When TiBeGe (space group P4/nmm) is calculated with r2SCAN+rVV10, the unit cell volume is 79.50 Å³ and the number of atoms in the cell is 6.